- Mn2VO4 (C2/m): hybrid DFT (HSE06) (remark: not the ground state) total spin moment 11.00 μB/formula unit
- NaZn12 (I4/mmm): DFT (r2SCAN) magnetic moment per formula unit 0.00 μB